Calculated properties

crystal; space group; case; theory; electronic specific heat coefficient [mJ/(mol K²)]
Rh4Co; C2/m; (001) surface, 16.8 Å film; PBEsol+DMFT; 37.395
ZrPd₂Cd; Fm3̄m; at the lattice parameters of ZrPd₂In; PBEsol+DMFT; 6.504